DFT results

K3NaFeCl6 (C2/m) was studied in r2SCAN+U+rVV10 (remark: elastically unstable), where its elastic stiffness constant C11 equals 34.5 GPa, its elastic stiffness constant C12 equals 9.5 GPa, its elastic stiffness constant C13 equals 7.9 GPa, its elastic stiffness constant C22 equals 29.3 GPa, its elastic stiffness constant C23 equals 12.8 GPa and its elastic stiffness constant C33 equals 32.1 GPa.
InZr5 (Cmmm) was studied in r2SCAN meta-GGA, where its elastic stiffness constant C11 equals 121 GPa, its elastic stiffness constant C12 equals 82.4 GPa, its elastic stiffness constant C13 equals 82.2 GPa, its elastic stiffness constant C22 equals 128 GPa, its elastic stiffness constant C23 equals 83.8 GPa and its elastic stiffness constant C33 equals 119 GPa.
Within r2SCAN meta-GGA, SnIn3Pt2Ba2 (Cm) is found to have an elastic stiffness constant C46 of 0.7 GPa.
Within r2SCAN meta-GGA, MnHfB4 (Pbam) is found to have an elastic stiffness constant C44 of 195 GPa, an elastic stiffness constant C55 of 202 GPa and an elastic stiffness constant C66 of 250 GPa.
Within r2SCAN meta-GGA, InTa4GeC2 (P-6m2) is found to have an elastic stiffness constant C11 of 294 GPa, an elastic stiffness constant C12 of 126 GPa, an elastic stiffness constant C13 of 171 GPa, an elastic stiffness constant C33 of 297 GPa and an elastic stiffness constant C44 of 148 GPa.
Within r2SCAN meta-GGA, UNiS3 (Pnma) is found to have an elastic stiffness constant C11 of 97.1 GPa, an elastic stiffness constant C12 of 83.4 GPa, an elastic stiffness constant C13 of 48.3 GPa, an elastic stiffness constant C22 of 183 GPa, an elastic stiffness constant C23 of 65.3 GPa and an elastic stiffness constant C33 of 94.9 GPa.
V2AuAl (I4/mmm) was studied in r2SCAN meta-GGA, where its elastic stiffness constant C11 equals 167 GPa, its elastic stiffness constant C12 equals 155 GPa, its elastic stiffness constant C13 equals 89.8 GPa, its elastic stiffness constant C33 equals 282 GPa, its elastic stiffness constant C44 equals 112 GPa and its elastic stiffness constant C66 equals 112 GPa.
silver gallium sulfide (AgGaS2) (Pna21) was studied in r2SCAN meta-GGA, where its elastic stiffness constant C44 equals 21.0 GPa, its elastic stiffness constant C55 equals 17.5 GPa and its elastic stiffness constant C66 equals 19.1 GPa.
PbCsPO4 (Pnma) was studied in r2SCAN meta-GGA, where its elastic stiffness constant C44 equals 14.2 GPa, its elastic stiffness constant C55 equals 15.8 GPa and its elastic stiffness constant C66 equals 13.4 GPa.
Ag2MnTi2S6 (P-31m) was studied in r2SCAN meta-GGA, where its elastic stiffness constant C11 equals 114 GPa, its elastic stiffness constant C12 equals 47.8 GPa, its elastic stiffness constant C13 equals 35.4 GPa, its elastic stiffness constant C33 equals 93.0 GPa, its elastic stiffness constant C44 equals 7.0 GPa and its elastic stiffness constant C15 equals -1.0 GPa.
Within r2SCAN meta-GGA, gadolinium pyrogermanate (Gd2Ge2O7) (P1) is found to have an elastic stiffness constant C44 of 54.4 GPa, an elastic stiffness constant C55 of 33.8 GPa, an elastic stiffness constant C66 of 40.2 GPa, an elastic stiffness constant C14 of -16.1 GPa, an elastic stiffness constant C15 of 5.1 GPa and an elastic stiffness constant C16 of -13.6 GPa.
Within r2SCAN meta-GGA, Ba3Sr2Pd2 (C2/m) is found to have an elastic stiffness constant C44 of 7.4 GPa, an elastic stiffness constant C55 of 5.8 GPa, an elastic stiffness constant C66 of 8.0 GPa, an elastic stiffness constant C15 of 1.7 GPa, an elastic stiffness constant C25 of -2.4 GPa and an elastic stiffness constant C35 of 1.9 GPa.